r2SCAN run on UReC2 (Pnma), (001) surface, ending in C over U finished: moment within spheres of topmost atoms (U) = 1.39 μB
r2SCAN run on monoclinic yttrium iron silicide (YFeSi₂) (P2₁/m), (101̄) facet, Y-terminated, with Fe beneath finished: moment within spheres of topmost atoms (Fe) = 2.31 μB
r2SCAN+U+rVV10 run on monoclinic K₂Co(CO₃)₂·4H₂O (P2₁/c), (101̄) facet, terminated by 2 H, with half a plane of O₄H₄, O and KC beneath finished: moment within spheres of topmost atoms (Co) = 2.62 μB
r2SCAN run on triclinic CuPO₃F (P1̄), (111) facet, OF-terminated, with Cu beneath finished: moment within spheres of topmost atoms (Cu) = 0.65 μB